First-principles data

tetragonal ZnNi$_3$Hf$_2$ in P4mm / r²SCAN / field gradient Vzz (Zn) -1.78 ×10²¹ V/m² / field gradient's asymmetry (Zn) 0.00 / quadrupole coupling size (Zn) 5.25 MHz / highest NQR line (Zn) 1.57 MHz
tetragonal Pb$_2$Ge$_2$SSe$_3$ in I4/mmm, at 4 gigapascals / r²SCAN / reflectance at 589 nm 58.22 % / refractive index at 589 nm 5.408 / extinction coefficient at 589 nm 3.273 / refractive index at 193 nm 0.821 / extinction coefficient at 193 nm 1.599
orthorhombic NaCsGeF$_6$ in Pbcm / HSE06 / theoretical least direct gap 8.51 eV / theoretical band gap with spin-orbit coupling 8.48 eV
orthorhombic Cu$_4$Ca$_3$ in Cmcm / r²SCAN / states at the Fermi level per eV per atom of its element (Ca 3d) 0.49 / states at the Fermi level per eV per atom of its element (Cu 3d) 0.081